Computed values

At the a photodiode's simulation (drift-diffusion, with HSE06's gap and carriers and r²SCAN's spectrum) level, Ag2BeGeSe4 [I-4, no. 82] shows a bandwidth-efficiency product of 0.00 GHz.